According to r²SCAN with HSE06 band edges, Cl on O's site in cubic BaZrO3 in Pm-3m (in the growth that favours it most) (remark: further charges may be stable) has a formation energy (charge 0, Fermi level at VBM) of 3.29 eV.